DFT results

Sr5Tl3 in I4/mcm; r2SCAN; unit cell volume: 1258 Å³; number of atoms in the cell: 32
Al2 Cu1 Pt2 Ru1 in P-4m2; HSE06; unit cell volume: 99.39 Å³; number of atoms in the cell: 6